Calculated properties

With r2SCAN, we obtain for Sr2P2S6 (P21/c) an electronic contribution to the dielectric constant of 4.54, an ionic dielectric constant ε_ion of 3.86, an index of refraction of 2.13, a birefringence δ of 0.037, a reflectance R (hν < E_g) of 0.130 and an α_el of 31.3 Å³ per formula unit.
Calculations on monoclinic SrCa2(TeO3)3 (P2_1) with r2SCAN yield an electronic contribution to the dielectric constant of 3.22, an ionic dielectric constant ε_ion of 5.80, an index of refraction of 1.79, a birefringence δ of 0.066, a reflectance R (hν < E_g) of 0.081 and an α_el of 27.0 Å³ per formula unit.
Calculations on cubic Zn4B6O12Te (I-43m) with r2SCAN yield an electronic contribution to the dielectric constant of 3.50, an ionic dielectric constant ε_ion of 4.62, an index of refraction of 1.87, a birefringence δ of 0.000, a reflectance R (hν < E_g) of 0.092 and an α_el of 25.3 Å³ per formula unit.
With HSE06, we obtain for rhombohedral Bi3InO6 (R-3) an electronic contribution to the dielectric constant of 4.96, an index of refraction of 2.23, a birefringence δ of 0.084, a reflectance R (hν < E_g) of 0.145 and an α_el of 22.5 Å³ per formula unit.
With r2SCAN, we obtain for huntite-type neodymium gallium borate an electronic contribution to the dielectric constant of 3.37, an index of refraction of 1.83, a birefringence δ of 0.084, a reflectance R (hν < E_g) of 0.087, an α_el of 20.6 Å³ per formula unit and a highest longitudinal-optic (LO) polar mode frequency of 1446 cm⁻¹.
Calculations on hexagonal lithium niobite (P6_3/mmc) with r2SCAN yield an electronic contribution to the dielectric constant of 8.26, an ionic dielectric constant ε_ion of 6.53, an index of refraction of 2.87, a birefringence δ of 1.345, a reflectance R (hν < E_g) of 0.234 and an α_el of 6.43 Å³ per formula unit.
With r2SCAN+U and HSE06, we obtain for orthorhombic Na2Co(HPO3)2 (P2_12_12_1) an electronic contribution to the dielectric constant of 2.56, an ionic dielectric constant ε_ion of 4.45, an index of refraction of 1.60, a birefringence δ of 0.032, a reflectance R (hν < E_g) of 0.053 and an α_el of 12.1 Å³ per formula unit.
With HSE06, we obtain for orthorhombic CsYCdSe3 (Cmcm) an electronic contribution to the dielectric constant of 4.96, an index of refraction of 2.23, a birefringence δ of 0.300, a reflectance R (hν < E_g) of 0.144 and an α_el of 25.3 Å³ per formula unit.
With HSE06, we obtain for rhombohedral Li8IrO6 (R-3) an electronic contribution to the dielectric constant of 3.65, an index of refraction of 1.91, a birefringence δ of 0.031, a reflectance R (hν < E_g) of 0.098 and an α_el of 14.0 Å³ per formula unit.
With HSE06, we obtain for monoclinic Sr2NbN3 (C2/c) an electronic contribution to the dielectric constant of 5.27, an index of refraction of 2.30, a birefringence δ of 0.064, a reflectance R (hν < E_g) of 0.155 and an α_el of 14.9 Å³ per formula unit.
With HSE06, we obtain for orthorhombic Rb2Hg3Se4 (Ibam) an electronic contribution to the dielectric constant of 5.44, an index of refraction of 2.33, a birefringence δ of 0.215, a reflectance R (hν < E_g) of 0.160 and an α_el of 38.8 Å³ per formula unit.
Calculations on h-yttrium orthoferrite (P6_3/mmc) with r2SCAN+U and HSE06 yield an electronic contribution to the dielectric constant of 4.43, an ionic dielectric constant ε_ion of 16.0, an index of refraction of 2.10, a birefringence δ of 0.006, a reflectance R (hν < E_g) of 0.127 and an α_el of 8.03 Å³ per formula unit. In experiments on YFeO3 (Pnma), the size of the birefringence is 0.034 (single crystal, n_a - n_b, light along c, wavelengths 1100-1800 nm; later compensator data somewhat smaller, polarization rotation spectrum).